DFT results

Within r2SCAN, La₂Pt₂Zn₁₅ (space group #166) is found to have a Zn–Zn nearest-neighbor distance of 2.53 Å, a NN Pt–Zn separation of 2.70 Å and a NN La–Pt separation of 3.01 Å.
Within r2SCAN + SOC, Cu2CdSiTe2Se2 (space group Fmm2) (remark: The undoped crystal's own electrons and holes change the coefficient by 10 μV/K or more up to 10¹⁸ per cm³ at 600 K and up to 10¹⁹ at 900 K, and the second set's often at heavier doping and lower temperature too. Those values, of which some even have their sign reversed, hang on the gap, and on giving electrons and holes the same relaxation time. r2SCAN usually makes a gap too narrow. HSE06 gives these bands a gap of 1.08 eV) is found to have a S (undoped, 300 K) of -501 μV/K, a S (undoped, 600 K) of -280 μV/K and a S (undoped, 900 K) of -199 μV/K.
a hexagonal MoTe₂(0001)/trigonal MgO₂H₂(0001) stack was studied in r2SCAN+rVV10 with HSE06 band edges, where its VBO (film relative to the substrate) equals 0.532 eV and its CBO (film relative to the substrate) equals -4.80 eV.
a film of tetragonal SrTiN₂(001) on cubic InP(100) was studied in r2SCAN+rVV10, where its ideal work of separation equals 0.794 J m⁻², its smallest cross-interface atomic separation equals 2.12 Å and its interfacial dipole shift equals -1.54 eV.
Within PET-MAD-S 1.6 (machine-learned potential), BaCaAg4Ge4 (space group P4/nmm) (2 + 2 superlattice) is found to have a bulk modulus B0 of 67 GPa.
C18H10F6 (space group P-1) was studied in r2SCAN + SOC, where its spin splitting ΔEVB equals 0.00 meV, its valence-band spin-splitting strength αv equals 0.00 eV Å, its spin-orbit-induced spin splitting in the conduction band equals 0.00 meV and its spin-splitting parameter α of the conduction band equals 0.00 eV Å.
C₁₄H₁₀Cu₂N₆O (space group #7) was studied in r2SCAN+rVV10, where its NN N–H separation equals 1.02 Å, its NN C–H separation equals 1.08 Å, its NN C–N separation equals 1.17 Å, its NN C–O separation equals 1.23 Å, its C–C nearest-neighbor distance equals 1.38 Å and its NN Cu–C separation equals 1.86 Å.
Within r2SCAN+rVV10 shifted to the HSE06 gap, Na₅CeSe₄ (space group #71) is found to have a refractive index extrapolated to infinite wavelength of 1.93, a high-frequency dielectric constant of 3.73, a 589 nm refractive index of 1.99, a birefringence in the long-wavelength limit of 0.044, a birefringence Δn at 589 nm of 0.051 and an Abbe value of 21.
La₆ReO₁₂ (space group #148) was studied in r2SCAN, where its Vzz(La) equals -19.6 ×10²¹ V/m², its La-site field-gradient asymmetry parameter equals 0.56, its magnitude of e²qQ/h at the La site equals 97.5 MHz, its highest La NQR frequency equals 20.2 MHz, its Vzz(Re) equals -20.6 ×10²¹ V/m² and its Re-site field-gradient asymmetry parameter equals 0.00.
Within r2SCAN+U shifted to the HSE06 gap, Rb₃MnF₅ (space group #140) is found to have a refractive index extrapolated to infinite wavelength of 1.45, a high-frequency dielectric constant of 2.11, a 589 nm refractive index of 1.46, a birefringence in the long-wavelength limit of 0.003, a birefringence Δn at 589 nm of 0.003 and an Abbe value of 81.
Within r2SCAN, Hg₂C (space group #225) is found to have a theoretical density of 12.70 g/cm³, an average nearest-neighbor distance ⟨dNN⟩ of 2.599 Å, a length of lattice vector a of 6.002 Å and an average Hg-site bond length (4 nearest neighbors) of 2.599 Å.
Tm₄Ni₂InGe₄ (space group #12) was studied in r2SCAN, where its ωp equals 2.53 eV, its square root of the mean-square Fermi velocity equals 4.14 ×10⁵ m/s, its product of resistivity and mean free path equals 33.7 ×10⁻¹⁶ Ω m², its lowest plasma frequency ωp equals 2.12 eV, its largest principal plasma frequency equals 2.92 eV and its product of resistivity and electron mean free path along the most favourable axis equals 26.4 ×10⁻¹⁶ Ω m².
Within r2SCAN, Sc₃PdGe₃ (space group #12) is found to have an average imaginary part of the interband relative permittivity (800–2500 nm) of 30.
Zr replacing Y in YB₄ (space group #127) (1/8 substitution) was studied in PBEsol, where its substitution energy equals 0.95 eV.
Within r2SCAN+rVV10 shifted to the HSE06 gap, NaAuThSe₃ (space group #63) is found to have an index of refraction along a at a wavelength of 589 nm of 3.14, an index of refraction along b at a wavelength of 589 nm of 2.90 and a refractive index along the c axis at 589 nm of 2.99.
Within CCSD(T) embedded in RPA+, a neutral I monovacancy in RbI (rock-salt, neutral charge state, unpaired electrons: 1) (remark: this method missed its lab check) is found to have a formation energy relative to ½ I2(g) of 4.24 eV.